First-principles data

r2SCAN + spin-orbit coupling gives Sb2OTe2 (space group C2/m) (remark: The undoped crystal's own electrons and holes change the coefficient by 10 μV/K or more up to 10¹⁹ per cm³ at 300 K, up to 10²⁰ at 600 K and up to 10²⁰ at 900 K, and the second set's often at heavier doping and lower temperature too. Those values, of which some even have their sign reversed, hang on the gap, and on giving electrons and holes the same relaxation time. r2SCAN usually makes a gap too narrow. HSE06 gives these bands a gap of 0.35 eV) an electrical conductivity per relaxation time σ/τ of the undoped material at 300 K of 0.20 ×10¹⁸ per Ω m s, an electrical conductivity per relaxation time σ/τ of the undoped material at 600 K of 2.9 ×10¹⁸ per Ω m s and an electrical conductivity per relaxation time σ/τ of the undoped material at 900 K of 8.0 ×10¹⁸ per Ω m s.